Calculated properties

With r2SCAN meta-GGA, we obtain for Ba3MgSb2O9 (No. 164) (at 600 K) a lattice thermal conductivity along the a axis within a single 100 nm grain of 2.4 W m-1 K-1, an intragranular κ_lat along the b axis (grain size 100 nm) of 2.4 W m-1 K-1 and a lattice contribution to the thermal conductivity along c within one grain of size 100 nm of 2.1 W m-1 K-1.
Calculations on Gd2MoO3(SeO3)3 (P-1) (at 600 K) with r2SCAN meta-GGA yield a lattice thermal conductivity along the a axis within a single 100 nm grain of 1.7 W m-1 K-1, an intragranular κ_lat along the b axis (grain size 100 nm) of 1.6 W m-1 K-1 and a lattice contribution to the thermal conductivity along c within one grain of size 100 nm of 1.3 W m-1 K-1.
Calculations on YGaO3 (No. 15) (at 600 K) with r2SCAN meta-GGA yield a lattice thermal conductivity along the a axis within a single 100 nm grain of 2.3 W m-1 K-1, an intragranular κ_lat along the b axis (grain size 100 nm) of 2.0 W m-1 K-1 and a lattice contribution to the thermal conductivity along c within one grain of size 100 nm of 3.0 W m-1 K-1.
With r2SCAN meta-GGA, we obtain for Y3IrO6 (R-3) (at 600 K) a lattice thermal conductivity along the a axis within a single 100 nm grain of 3.4 W m-1 K-1, an intragranular κ_lat along the b axis (grain size 100 nm) of 3.4 W m-1 K-1 and a lattice contribution to the thermal conductivity along c within one grain of size 100 nm of 2.5 W m-1 K-1.
Calculations on CaY2Te4 (No. 10) (at 600 K) with r2SCAN+rVV10 yield a lattice thermal conductivity along the a axis within a single 100 nm grain of 1.5 W m-1 K-1, an intragranular κ_lat along the b axis (grain size 100 nm) of 1.9 W m-1 K-1 and a lattice contribution to the thermal conductivity along c within one grain of size 100 nm of 1.1 W m-1 K-1.
With r2SCAN meta-GGA, we obtain for NbO2 (No. 14) (at 300 K) a lattice thermal conductivity along the a axis within a single 100 nm grain of 6.1 W m-1 K-1, an intragranular κ_lat along the b axis (grain size 100 nm) of 5.8 W m-1 K-1 and a lattice contribution to the thermal conductivity along c within one grain of size 100 nm of 6.3 W m-1 K-1.
With r2SCAN+U+rVV10, we obtain for CoMn5O12 (C2/m) (at 600 K) a lattice thermal conductivity along the a axis within a single 100 nm grain of 45 W m-1 K-1, an intragranular κ_lat along the b axis (grain size 100 nm) of 42 W m-1 K-1 and a lattice contribution to the thermal conductivity along c within one grain of size 100 nm of 2.8 W m-1 K-1.
With r2SCAN meta-GGA, we obtain for BaBiO2Cl (No. 63) (at 300 K) a lattice thermal conductivity along the a axis within a single 100 nm grain of 2.6 W m-1 K-1, an intragranular κ_lat along the b axis (grain size 100 nm) of 0.82 W m-1 K-1 and a lattice contribution to the thermal conductivity along c within one grain of size 100 nm of 5.1 W m-1 K-1.
Calculations on LaCuMgSe3 (P21/m) (at 300 K) with r2SCAN meta-GGA yield a lattice thermal conductivity along the a axis within a single 100 nm grain of 0.92 W m-1 K-1, an intragranular κ_lat along the b axis (grain size 100 nm) of 2.0 W m-1 K-1 and a lattice contribution to the thermal conductivity along c within one grain of size 100 nm of 1.1 W m-1 K-1.
With r2SCAN+rVV10, we obtain for KGdTe4 (P4/nbm) (at 600 K) a lattice thermal conductivity along the a axis within a single 100 nm grain of 0.85 W m-1 K-1, an intragranular κ_lat along the b axis (grain size 100 nm) of 0.85 W m-1 K-1 and a lattice contribution to the thermal conductivity along c within one grain of size 100 nm of 0.29 W m-1 K-1.
With r2SCAN meta-GGA, we obtain for huntite-type YGa3(BO3)4 (R32) (at 600 K) a lattice thermal conductivity along the a axis within a single 100 nm grain of 2.5 W m-1 K-1, an intragranular κ_lat along the b axis (grain size 100 nm) of 2.5 W m-1 K-1 and a lattice contribution to the thermal conductivity along c within one grain of size 100 nm of 2.9 W m-1 K-1.
Calculations on FeBAs2O6 (No. 15) (at 300 K) with r2SCAN+U+rVV10 yield a lattice thermal conductivity along the a axis within a single 100 nm grain of 1.4 W m-1 K-1, an intragranular κ_lat along the b axis (grain size 100 nm) of 2.0 W m-1 K-1 and a lattice contribution to the thermal conductivity along c within one grain of size 100 nm of 5.0 W m-1 K-1.
Calculations on MgFeGe2O6 (No. 15) (at 300 K) with r2SCAN+U yield a lattice thermal conductivity along the a axis within a single 100 nm grain of 5.4 W m-1 K-1, an intragranular κ_lat along the b axis (grain size 100 nm) of 4.8 W m-1 K-1 and a lattice contribution to the thermal conductivity along c within one grain of size 100 nm of 7.7 W m-1 K-1.
With r2SCAN+rVV10, we obtain for Ba3MnUS6 (No. 167) (at 300 K) a lattice thermal conductivity along the a axis within a single 100 nm grain of 1.2 W m-1 K-1, an intragranular κ_lat along the b axis (grain size 100 nm) of 1.2 W m-1 K-1 and a lattice contribution to the thermal conductivity along c within one grain of size 100 nm of 1.7 W m-1 K-1.
With r2SCAN meta-GGA, we obtain for SrPdF4 (No. 140) (at 300 K) a lattice thermal conductivity along the a axis within a single 100 nm grain of 3.4 W m-1 K-1, an intragranular κ_lat along the b axis (grain size 100 nm) of 3.4 W m-1 K-1 and a lattice contribution to the thermal conductivity along c within one grain of size 100 nm of 4.2 W m-1 K-1.
Calculations on AgGa5Se8 (C2) (at 300 K) with r2SCAN meta-GGA yield a lattice thermal conductivity along the a axis within a single 100 nm grain of 1.5 W m-1 K-1, an intragranular κ_lat along the b axis (grain size 100 nm) of 1.6 W m-1 K-1 and a lattice contribution to the thermal conductivity along c within one grain of size 100 nm of 1.4 W m-1 K-1.